First-principles data

InSbSe (Cm, monoclinic), at 300 K
functional: r²SCAN+rVV10
median group speed of heat-carrying modes in the direction of poorest heat conduction: 1.1 km/s
κ-weighted median phonon lifetime for transport along the least conductive direction: 38 ps